Simulation summary

compound & symmetry & theory & result \\
\hline
PtNiGeSi & Pmn21 & PET-OMat-S (machine-learned potential) & unit cell volume 116.6 Å³; number of formula units Z 2; volume per atom 14.57 Å³ \\
Ta-W compound TaW & Cmmm & DFT (PBE) & unit cell volume (4 atoms) 68.17 Å³; volume per atom 17.04 Å³ \\